Q: What does r2SCAN give for Co₂NiRhAl₄ [R3̄m, no. 166]?
A: The energy of formation is -0.72 eV per atom.

Task: estimate the rSCAN result for AuInGa₂ [P4/mmm, no. 123] (remark: doubtful: it includes the strain energy of another functional's geometry).
Answer: energy of formation 0.01 eV per atom

Q: What does HSE06 give for BaAgSbSe₃ [P2₁/m, no. 11] (remark: doubtful: it includes the strain energy of another functional's geometry)?
A: The energy of formation is -0.92 eV per atom.

Task: estimate the r2SCAN+rVV10 result for Ti₂Co₂SiGe [Pm, no. 6] (ordered Pm structure with 42% unlike-atom pairs) (remark: doubtful: it includes the strain energy of another functional's geometry).
Answer: energy of formation -0.69 eV per atom

Q: What does r2SCAN give for Li₃ScBr₄Cl₂ [C2, no. 5]?
A: The energy of formation is -1.96 eV per atom.

Task: estimate the r2SCAN result for Ca₃NiPd₈ [R3̄m, no. 166].
Answer: energy of formation -0.53 eV per atom

Task: estimate the r2SCAN result for LiGa₂Ge₂ [P3m1, no. 156].
Answer: energy of formation -0.15 eV per atom

Q: What does r2SCAN give for Ra₂CaAmO₆ [P2₁/c, no. 14]?
A: The energy of formation is -2.83 eV per atom.

Q: What does r2SCAN give for ordered In₀.₂₅Al₀.₇₅N [Cm, no. 8]?
A: The energy of formation is -1.17 eV per atom.

Task: estimate the r2SCAN result for Ni2In-type calcium fluoride.
Answer: energy of formation -4.05 eV per atom
As measured, CaF2 (fluorite, Fm-3m) has a formation enthalpy of -1215 kJ/mol (298 K).

Q: What does r2SCAN give for Pb3Zn2Sn3S8 [Cm] (remark: doubtful: it includes the strain energy of another functional's geometry)?
A: The energy of formation is -0.52 eV per atom.

Q: What does PBEsol give for Sr₂Hg₂As₃ [C2/m, no. 12]?
A: The energy of formation is -0.66 eV per atom.

Q: What does r2SCAN give for CoPt₂ [I4/mmm, no. 139]?
A: The energy of formation is -0.15 eV per atom.

Q: What does r2SCAN+U+rVV10 give for TlCdFeCl5 [C2/c]?
A: The energy of formation is -1.22 eV per atom.

Q: What does r2SCAN give for RbAg₅Se₃ [P4/nbm, no. 125]?
A: The energy of formation is -0.39 eV per atom.

Q: What does r2SCAN+rVV10 give for Cs₂W₃O₈F₄ [C2, no. 5]?
A: The energy of formation is -2.63 eV per atom.